At the vdW-DF-cx level, Ta3VS10 (P4mm) (remark: another spin order may be lower) shows a total spin moment of 0.88 μB/formula unit. At the HSE06 level, PdMnTe₂ (R3m, rhombohedral) shows a total spin moment of 3.90 μB/formula unit. At the PBEsol level, RuFeK₂O₆ (R3̄m, rhombohedral) (remark: another spin order may be lower) shows a total spin moment of 3.56 μB/formula unit. At the r²SCAN level, Nd2Ti2O7 (I-42d) (remark: 4f moments left out) shows a total spin moment of 0.00 μB/formula unit. According to r²SCAN, CrYB₄ (Pbam, orthorhombic) has a total spin moment of 0.00 μB/formula unit. At the r2SCANh level, BiGa₈Cd₈P₇S₈ (P1, triclinic) shows a total spin moment of 0.00 μB/formula unit. According to PBE, InNi₂₂B₆ (F4̄3m, cubic) has a total spin moment of 0.43 μB/formula unit. At the r²SCAN level, MgPd7Si2 (I4/mmm) shows a total spin moment of 0.00 μB/formula unit. According to LDA, Co₃ZnN (Pm3̄m, cubic) has a total spin moment of 1.75 μB/formula unit. According to r2SCAN+rVV10, Sn₅AuSe₄ (I4/m, tetragonal) has a total spin moment of 0.00 μB/formula unit. According to r2SCAN+U, cobalt difluoride (CoF₂) (I4̄2d, tetragonal) has a total spin moment of 0.00 μB/formula unit. According to r²SCAN, AuLiNa₂Se₂ (Ibam, orthorhombic) has a total spin moment of 0.00 μB/formula unit.